First-principles data

r2SCAN meta-GGA gives the manganese aluminum silicide MnAl2Si (space group P63/mmc) a partial DOS of Mn 3d states at EF per eV and Mn atom of 0.73, a partial DOS of Al 3p states at EF per eV and Al atom of 0.11 and a partial DOS of Si 3p states at EF per eV and Si atom of 0.14. r2SCAN meta-GGA gives Mg3Ag intermetallic (space group P63/mmc) a partial DOS of Ag 4d states at EF per eV and Ag atom of 0.022. r2SCAN meta-GGA predicts that PtGe (platinum monogermanide) (space group P63/mmc) has a partial DOS of Pt 5d states at EF per eV and Pt atom of 0.29, a partial DOS of Ge 4s states at EF per eV and Ge atom of 0.096 and a partial DOS of Ge 4p states at EF per eV and Ge atom of 0.37. r2SCAN meta-GGA predicts that TaVNi (space group Imma) has a partial DOS of Ta 5d states at EF per eV and Ta atom of 1.03, a partial DOS of V 3d states at EF per eV and V atom of 1.31 and a partial DOS of Ni 3d states at EF per eV and Ni atom of 0.70. r2SCAN meta-GGA gives Ba3Mg3Sn8 intermetallic (space group Immm) a partial DOS of Ba 5d states at EF per eV and Ba atom of 0.33, a partial DOS of Sn 5s states at EF per eV and Sn atom of 0.070 and a partial DOS of Sn 5p states at EF per eV and Sn atom of 0.35. r2SCAN meta-GGA gives Ir2AuZn4 (space group Cmmm) a partial DOS of Ir 5d states at EF per eV and Ir atom of 0.47, a partial DOS of Au 5d states at EF per eV and Au atom of 0.048 and a partial DOS of Zn 3d states at EF per eV and Zn atom of 0.013. r2SCAN meta-GGA predicts that BaNiGe (space group Pnma) has a partial DOS of Ba 5d states at EF per eV and Ba atom of 0.44, a partial DOS of Ni 3d states at EF per eV and Ni atom of 0.73, a partial DOS of Ge 4s states at EF per eV and Ge atom of 0.025 and a partial DOS of Ge 4p states at EF per eV and Ge atom of 0.63. r2SCAN meta-GGA gives VPt2Au (space group P4/mmm) a partial DOS of V 3d states at EF per eV and V atom of 1.34, a partial DOS of Pt 5d states at EF per eV and Pt atom of 0.40 and a partial DOS of Au 5d states at EF per eV and Au atom of 0.21. r2SCAN meta-GGA predicts that the hafnium cobalt phosphide HfCo3P2 (space group C2/m) has a partial DOS of Hf 5d states at EF per eV and Hf atom of 0.25, a partial DOS of Co 3d states at EF per eV and Co atom of 0.48 and a partial DOS of P 3p states at EF per eV and P atom of 0.11. r2SCAN meta-GGA gives the scandium silicide Sc5Si3 (space group P63/mcm) a partial DOS of Sc 3d states at EF per eV and Sc atom of 0.84 and a partial DOS of Si 3p states at EF per eV and Si atom of 0.080. r2SCAN meta-GGA gives the calcium iridium aluminum silicide Ca3IrAl3Si2 (space group P-62m) a partial DOS of Ca 3d states at EF per eV and Ca atom of 0.54, a partial DOS of Ir 5d states at EF per eV and Ir atom of 0.57, a partial DOS of Al 3p states at EF per eV and Al atom of 0.72 and a partial DOS of Si 3p states at EF per eV and Si atom of 0.56. r2SCAN meta-GGA predicts that Sc2Co3Ir intermetallic (space group R-3m) has a partial DOS of Sc 3d states at EF per eV and Sc atom of 0.35, a partial DOS of Co 3d states at EF per eV and Co atom of 0.84 and a partial DOS of Ir 5d states at EF per eV and Ir atom of 0.58. r2SCAN meta-GGA predicts that the lanthanum silver tin silicide LaAg2SnSi (space group I4mm) has a partial DOS of La 5d states at EF per eV and La atom of 0.42, a partial DOS of La 4f states at EF per eV and La atom of 0.076, a partial DOS of Ag 4d states at EF per eV and Ag atom of 0.045, a partial DOS of Sn 5s states at EF per eV and Sn atom of 0.017, a partial DOS of Sn 5p states at EF per eV and Sn atom of 0.28 and a partial DOS of Si 3p states at EF per eV and Si atom of 0.21. r2SCAN meta-GGA predicts that Hf4BiSbP2 (space group P-6m2) has a partial DOS of Hf 5d states at EF per eV and Hf atom of 0.38, a partial DOS of Bi 6s states at EF per eV and Bi atom of 0.007, a partial DOS of Bi 6p states at EF per eV and Bi atom of 0.039, a partial DOS of Sb 5s states at EF per eV and Sb atom of 0.006, a partial DOS of Sb 5p states at EF per eV and Sb atom of 0.035 and a partial DOS of P 3p states at EF per eV and P atom of 0.020. r2SCAN meta-GGA predicts that Sc4ZrAl intermetallic (space group Cmmm) has a partial DOS of Sc 3d states at EF per eV and Sc atom of 1.13, a partial DOS of Zr 4d states at EF per eV and Zr atom of 0.92 and a partial DOS of Al 3p states at EF per eV and Al atom of 0.24. r2SCAN meta-GGA predicts that La2MgZn16 intermetallic (space group R3m) has a partial DOS of La 5d states at EF per eV and La atom of 0.65, a partial DOS of La 4f states at EF per eV and La atom of 0.078 and a partial DOS of Zn 3d states at EF per eV and Zn atom of 0.005. r2SCAN meta-GGA predicts that the silver palladium oxide AgPd4O8 (space group R-3m) has a partial DOS of Ag 4d states at EF per eV and Ag atom of 0.11, a partial DOS of Pd 4d states at EF per eV and Pd atom of 0.24 and a partial DOS of O 2p states at EF per eV and O atom of 0.13. r2SCAN meta-GGA gives Ru2HfIn intermetallic (space group P4/mmm) a partial DOS of Ru 4d states at EF per eV and Ru atom of 0.61, a partial DOS of Hf 5d states at EF per eV and Hf atom of 0.39, a partial DOS of In 5s states at EF per eV and In atom of 0.012 and a partial DOS of In 5p states at EF per eV and In atom of 0.17. r2SCAN meta-GGA predicts that Sc3PtGaAl2Ge2 (space group Amm2) has a partial DOS of Ge 4p states at EF per eV and Ge atom of 0.15. r2SCAN meta-GGA gives Ti2NiIrCu2Al2 (space group P-4m2) a partial DOS of Ti 3d states at EF per eV and Ti atom of 1.26, a partial DOS of Ni 3d states at EF per eV and Ni atom of 0.38, a partial DOS of Ir 5d states at EF per eV and Ir atom of 0.51, a partial DOS of Cu 3d states at EF per eV and Cu atom of 0.27 and a partial DOS of Al 3p states at EF per eV and Al atom of 0.38. r2SCAN meta-GGA gives the nickel chromium sulfide NiCr2S4 (space group Fd-3m) a partial DOS of Ni 3d states at EF per eV and Ni atom of 2.30, a partial DOS of Cr 3d states at EF per eV and Cr atom of 0.39 and a partial DOS of S 3p states at EF per eV and S atom of 0.22. r2SCAN meta-GGA predicts that RuRhPt intermetallic (space group Imm2) has a partial DOS of Ru 4d states at EF per eV and Ru atom of 1.44, a partial DOS of Rh 4d states at EF per eV and Rh atom of 0.94 and a partial DOS of Pt 5d states at EF per eV and Pt atom of 0.67. r²SCAN+U+rVV10 predicts that the cesium sodium nickel bromide Cs2NaNiBr6 (space group P-3m1) has a partial DOS of Ni 3d states at EF per eV and Ni atom of 0.20 and a partial DOS of Br 4p states at EF per eV and Br atom of 0.36. r2SCAN meta-GGA predicts that ScNi4Rh intermetallic (space group F-43m) has a partial DOS of Sc 3d states at EF per eV and Sc atom of 0.48, a partial DOS of Ni 3d states at EF per eV and Ni atom of 0.96 and a partial DOS of Rh 4d states at EF per eV and Rh atom of 1.15.